| Formula | Space group | Theory | L* | a* | b* value | C* value in CIELAB color space |
|---|---|---|---|---|---|---|
| La<sub>2</sub>RuIn | Cmcm, orthorhombic | r2SCAN meta-GGA | 78 | 0.00 | 2 | 2 |